Formula; Symmetry; System; Theory; Remark; Result
Ca15Rh(O2)16; I4/mmm, tetragonal; -; r²SCAN; -; "density 3.50 g/cm³; energy above competing phases 173 meV/atom; cohesive energy 4.58 eV/atom"
TiRhSn; P63/mmc; -; r²SCAN; -; "plasma frequency 3.37 eV; rms Fermi velocity 3.99 ×10⁵ m/s; resistivity times mean free path 18.7 ×10⁻¹⁶ Ω m²; lowest plasma frequency 3.36 eV; highest plasma frequency 3.38 eV; resistivity times mean free path along best axis 17.4 ×10⁻¹⁶ Ω m²"
Sr2CaAl2P4; C2/m, monoclinic; at 300 kelvin; r²SCAN; -; "lattice thermal conductivity 3.9 W/(m K); isotopically pure lattice thermal conductivity 3.9 W/(m K); lattice thermal conductivity in 100 nm grains 2.8 W/(m K); lattice thermal diffusivity 2.4 mm²/s; isochoric heat capacity 1.60 MJ/(m³ K); heat capacity weighted anharmonic linewidth percent of frequency 1.4"
BaB2GeO6; R-3; -; r²SCAN; doubtful; hole mass (harmonic mean over directions) 2.285 m_e